With PBEsol+DMFT, we obtain for WCo3CuAl3 (space group P4mm) an electronic specific heat coefficient of 77.816 mJ/(mol K²).
With r2SCAN+rVV10, we obtain for C4H8CuF2N2O2 (space group P21/c) an isochoric molar heat capacity at 50 K of 49 J/(mol K), an isochoric molar heat capacity at 100 K of 101 J/(mol K), an isochoric molar heat capacity at 200 K of 162 J/(mol K), an isochoric molar heat capacity at 298 K of 209 J/(mol K), an isochoric molar heat capacity at 600 K of 312 J/(mol K) and an isochoric molar heat capacity at 1000 K of 378 J/(mol K).
Calculations on Ca2PdZn6 (space group P-3m1) with DFT-r2SCAN yield an energy above the convex hull of 41 meV atom⁻¹, an E_coh per atom of 2.25 eV atom⁻¹, a D(E_F) of 0.40 per eV per atom, a bare linear specific-heat coefficient γ_b of 8.55 mJ/(mol K²) and a ρ of 5.91 g/cm^3.
With DFT-r2SCAN, we obtain for HfNi15 (space group P4/mmm) an energy above the convex hull of 42 meV atom⁻¹, an E_coh per atom of 4.84 eV atom⁻¹, a D(E_F) of 1.12 per eV per atom, a bare linear specific-heat coefficient γ_b of 42.2 mJ/(mol K²), a ρ of 9.92 g/cm^3 and a ΔE_f with SOC of -0.084 eV atom⁻¹.
With r2SCAN+U, we obtain for Mg3NiO4 (space group Pm-3m) a S_vib at 50 K of 1.6 J/(mol K), a S_vib at 100 K of 14.4 J/(mol K), a S_vib at 200 K of 64.8 J/(mol K), a S_vib at 298 K of 117.6 J/(mol K), a S_vib at 600 K of 236.8 J/(mol K) and a S_vib at 1000 K of 334.4 J/(mol K).
With PBEsol+DMFT, we obtain for LaPrCu2O6 (space group R-3) (2 + 2 superlattice) an electronic specific heat coefficient of 6.78 mJ/(mol K²).
Calculations on GaNiPt6 (space group P4/mmm) with DFT-r2SCAN yield an energy above the convex hull of 39 meV atom⁻¹, an E_coh per atom of 5.45 eV atom⁻¹, a D(E_F) of 0.93 per eV per atom, a bare linear specific-heat coefficient γ_b of 17.52 mJ/(mol K²), a ρ of 18.37 g/cm^3 and a ΔE_f with SOC of -0.229 eV atom⁻¹.
As measured, GaV3 (Pm-3n) has a Sommerfeld coefficient of 96.8 mJ/(mol K²). Calculations on GaV3 (space group P63/mmc) with PBEsol+DMFT yield an electronic specific heat coefficient of 20.680 mJ/(mol K²).
Calculations on In3Pt12Zr (space group P4/mmm) with DFT-r2SCAN yield an energy above the convex hull of 0.0 meV atom⁻¹, an E_coh per atom of 5.69 eV atom⁻¹, a D(E_F) of 0.64 per eV per atom, a bare linear specific-heat coefficient γ_b of 24.3 mJ/(mol K²), a ρ of 17.8 g/cm^3 and a ΔE_f with SOC of -0.594 eV atom⁻¹.
With DFT-r2SCAN, we obtain for AuHfNZr2 (space group P4/mmm) an energy above the convex hull of 91 meV atom⁻¹, an E_coh per atom of 6.24 eV atom⁻¹, a D(E_F) of 0.53 per eV per atom, a bare linear specific-heat coefficient γ_b of 6.25 mJ/(mol K²), a ρ of 10.95 g/cm^3 and a ΔE_f with SOC of -1.067 eV atom⁻¹.
Calculations on Ag3Cl7Y (space group Cm) with r2SCAN+rVV10 yield an energy above the convex hull of 66 meV atom⁻¹, an E_coh per atom of 3.43 eV atom⁻¹, a D(E_F) of 0.42 per eV per atom, a bare linear specific-heat coefficient γ_b of 10.8 mJ/(mol K²) and a ρ of 3.96 g/cm^3.
Calculations on CrNbO6Sr2 (space group C2/m) with r2SCAN+U yield a S_vib at 50 K of 13 J/(mol K), a S_vib at 100 K of 53 J/(mol K), a S_vib at 200 K of 138 J/(mol K), a S_vib at 298 K of 210 J/(mol K), a S_vib at 600 K of 362 J/(mol K) and a S_vib at 1000 K of 484 J/(mol K).
Calculations on BBiSi2 (space group I-42d) with PET-OMAD-S (machine-learned potential) yield a lowest optical-branch frequency at the BZ center (negative for an imaginary mode) of 77.07 1/cm, a coefficient of linear expansion at 300 K averaged over the three principal axes of 8.225 ppm/K, a mode-averaged Grüneisen parameter at T = 300 K of 1.232, a Cp (300 K) of 81.00 J/(mol K) and a S(298.15 K) of 99.80 J/(mol K).
Calculations on AlAuCu (space group Ama2) with DFT-r2SCAN yield an energy above the convex hull of 9 meV atom⁻¹, an E_coh per atom of 3.93 eV atom⁻¹, a D(E_F) of 0.26 per eV per atom, a bare linear specific-heat coefficient γ_b of 1.86 mJ/(mol K²), a ρ of 11.08 g/cm^3 and a ΔE_f with SOC of -0.309 eV atom⁻¹.
With PBEsol+DMFT, we obtain for CsCl-type MoTa an electronic specific heat coefficient of 2.744 mJ/(mol K²).
With PBEsol+DMFT, we obtain for Ni3Sn-type InTi3 ((0001) biaxial strain, ε = -0.5%) an electronic specific heat coefficient of 11.952 mJ/(mol K²).
With PET-OMAD-S (machine-learned potential), we obtain for AgPt3 (space group Pmmm) a lowest optical-branch frequency at the BZ center (negative for an imaginary mode) of 79.44 1/cm, a coefficient of linear expansion at 300 K averaged over the three principal axes of 9.734 ppm/K, a mode-averaged Grüneisen parameter at T = 300 K of 2.396, a Cp (300 K) of 98.64 J/(mol K) and a S(298.15 K) of 160.68 J/(mol K).
With PBEsol+DMFT, we obtain for HfNb3O8 (space group R-3m) (+2% biaxial strain in the (0001) plane) (remark: doubtful: the run may have ended in a false, metastable or unconverged electronic or spin state) an electronic specific heat coefficient of 36.41 mJ/(mol K²).
Calculations on K2NpS6Sc2 (space group C2/m) with r2SCAN+rVV10 yield a S_vib at 50 K of 31 J/(mol K), a S_vib at 100 K of 102 J/(mol K), a S_vib at 200 K of 238 J/(mol K), a S_vib at 298 K of 334 J/(mol K), a S_vib at 600 K of 518 J/(mol K) and a S_vib at 1000 K of 656 J/(mol K).
Calculations on BMnZn (space group Cmcm) with DFT-r2SCAN yield an energy above the convex hull of 93 meV atom⁻¹, an E_coh per atom of 3.85 eV atom⁻¹, a D(E_F) of 0.35 per eV per atom, a bare linear specific-heat coefficient γ_b of 2.46 mJ/(mol K²) and a ρ of 6.86 g/cm^3.
Calculations on Y2Si3 (space group Cmcm) with DFT-r2SCAN yield an energy above the convex hull of 44 meV atom⁻¹, an E_coh per atom of 5.16 eV atom⁻¹, a D(E_F) of 0.36 per eV per atom, a bare linear specific-heat coefficient γ_b of 4.25 mJ/(mol K²) and a ρ of 4.35 g/cm^3.
With DFT-r2SCAN, we obtain for In3NiSi2Y3 (space group P-62m) an energy above the convex hull of 96 meV atom⁻¹, an E_coh per atom of 4.38 eV atom⁻¹, a D(E_F) of 0.50 per eV per atom, a bare linear specific-heat coefficient γ_b of 10.71 mJ/(mol K²) and a ρ of 6.36 g/cm^3.
With DFT-r2SCAN, we obtain for KPS4Sn (space group P21/c) a S_vib at 50 K of 41.3 J/(mol K), a S_vib at 100 K of 97.3 J/(mol K), a S_vib at 200 K of 182.0 J/(mol K), a S_vib at 298 K of 240.8 J/(mol K), a S_vib at 600 K of 354.9 J/(mol K) and a S_vib at 1000 K of 442.4 J/(mol K).
With DFT-r2SCAN, we obtain for Cu2O4Sc (space group I41/a) a volume V at T = 300 K of 9.99 Å^3/atom, a crystal density (300 K) of 5.60 g/cm^3, a static bulk modulus of 186 GPa, a bulk modulus at 0 K of 180 GPa, a bulk modulus at 300 K of 177 GPa and a C_p(300 K) of 134.4 J/(mol K).
With DFT-r2SCAN, we obtain for Sc3FeAg (space group P21/m) an energy above the convex hull of 84 meV atom⁻¹, an E_coh per atom of 4.01 eV atom⁻¹, a D(E_F) of 0.67 per eV per atom, a bare linear specific-heat coefficient γ_b of 7.90 mJ/(mol K²) and a ρ of 4.86 g/cm^3.
Calculations on Cs4FeMo3O12 (space group Cc) with a learned potential, harmonic, at constant volume, without any electrons' part, on a structure that the potential relaxed and DFT didn't yield a constant-volume heat capacity C_V at 298 K (MLIP, harmonic approximation) of 398 J/(mol K).
With DFT-r2SCAN, we obtain for Au2Cu2Ge (space group C2/m) an energy above the convex hull of 134 meV atom⁻¹, an E_coh per atom of 3.61 eV atom⁻¹, a D(E_F) of 0.26 per eV per atom, a bare linear specific-heat coefficient γ_b of 3.05 mJ/(mol K²), a ρ of 13.03 g/cm^3 and a ΔE_f with SOC of 0.083 eV atom⁻¹.
Calculations on O4SnZr (space group Cmmm) with DFT-r2SCAN yield a S_vib at 50 K of 4.8 J/(mol K), a S_vib at 100 K of 23.4 J/(mol K), a S_vib at 200 K of 68.4 J/(mol K), a S_vib at 298 K of 108.6 J/(mol K), a S_vib at 600 K of 198.0 J/(mol K) and a S_vib at 1000 K of 271.2 J/(mol K).
Calculations on TaV3Al12 (space group P42/mnm) with PBEsol, harmonic, at constant volume yield a harmonic lattice specific heat at 298 K computed with the PBEsol functional of 344 J/(mol K).
With PBEsol+DMFT, we obtain for Al4Co5 (space group I4/mmm) ((001) in-plane biaxial strain of -4.5%, no out-of-plane cell relaxation) an electronic specific heat coefficient of 33.462 mJ/(mol K²).
With r2SCAN, harmonic, we obtain for LiPd (space group P-6m2) a band-edge frequency ratio f_upper/f_lower of the first phononic bandgap calculated with r2SCAN (1 if no gap exists) of 1, an E_ZPE (r2SCAN) of 43.0 meV atom⁻¹ and a r2SCAN vibrational entropy at 298 K of 56.0 J/(mol K).
With DFT-r2SCAN, we obtain for In2Sr (space group P63/mmc) a S_vib at 50 K of 22.2 J/(mol K), a S_vib at 100 K of 58.5 J/(mol K), a S_vib at 200 K of 105.3 J/(mol K), a S_vib at 298 K of 134.1 J/(mol K), a S_vib at 600 K of 185.7 J/(mol K) and a S_vib at 1000 K of 223.8 J/(mol K).